Simulation summary

| Crystal | Space group | Theory | Result |
|---|---|---|---|
| TlCuSnCl6 | P-31c | r2SCAN+rVV10 | mean energy of the filled tin 5s states measured from the valence band edge -8.71 eV; Sn 5p electron count per atom (filled states) 1.7; Cl 3p electron count per atom (filled states) 5.4; mean energy of the filled chlorine 3p states measured from the valence band edge -4.13 eV |
| Pb<sub>2</sub>BaSe<sub>3</sub> | Immm | r2SCAN+rVV10 | mean energy of the filled selenium 4p states measured from the valence band edge -1.68 eV |
| HfRb<sub>2</sub>BrCl<sub>5</sub> | I4mm | r2SCAN+rVV10 | mean energy of the filled chlorine 3p states measured from the valence band edge -1.74 eV |
| As2SeS2 | R-3m | r2SCAN+rVV10 | mean energy of the filled sulfur 3p states measured from the valence band edge -3.22 eV |
| HgBiTeI | P3m1 | r2SCAN+rVV10 | mean energy of the filled tellurium 5s states measured from the valence band edge -10.65 eV; Te 5p electron count per atom (filled states) 4.3; mean energy of the filled tellurium 5p states measured from the valence band edge -2.25 eV; I 5p electron count per atom (filled states) 5.3; mean energy of the filled iodine 5p states measured from the valence band edge -2.25 eV |
| Rb3PaGe2Te6 | C2/m | r2SCAN+rVV10 | mean energy of the filled germanium 4s states measured from the valence band edge -6.56 eV; Ge 4p electron count per atom (filled states) 2.0; Te 5s electron count per atom (filled states) 1.7; mean energy of the filled tellurium 5s states measured from the valence band edge -10.24 eV; Te 5p electron count per atom (filled states) 4.5; mean energy of the filled tellurium 5p states measured from the valence band edge -1.65 eV |
| La6NiGe2S14 | P3 | DFT-r2SCAN | mean energy of the filled germanium 4s states measured from the valence band edge -10.16 eV; Ge 4p electron count per atom (filled states) 2.2; S 3p electron count per atom (filled states) 4.7; mean energy of the filled sulfur 3p states measured from the valence band edge -2.19 eV |
| MnHgPbCl<sub>6</sub> | P-31c | r2SCAN+U+rVV10 | mean energy of the filled manganese 3d states measured from the valence band edge -2.78 eV; Cl 3p electron count per atom (filled states) 5.6; mean energy of the filled chlorine 3p states measured from the valence band edge -2.23 eV |